DFT results

Ca$_6$GaSn$_2$ [P$\bar{6}$2m, hexagonal] by DFT-r2SCAN → ε$_2$ at 3 eV excluding the intraband (Drude) term 6.4, ε$_2$ at 5 eV excluding the intraband (Drude) term 5.3
AuSbSe [Pm, monoclinic] by DFT-r2SCAN → ε$_2$ at 3 eV excluding the intraband (Drude) term 15, ε$_2$ at 5 eV excluding the intraband (Drude) term 6.3
MgPd15In4 [P4/mmm] by DFT-r2SCAN → ε$_2$ at 3 eV excluding the intraband (Drude) term 9.7, ε$_2$ at 5 eV excluding the intraband (Drude) term 5.0
Ba3Rh2Sn3 [Cmcm] by DFT-r2SCAN → ε$_2$ at 3 eV excluding the intraband (Drude) term 7.3, ε$_2$ at 5 eV excluding the intraband (Drude) term 5.1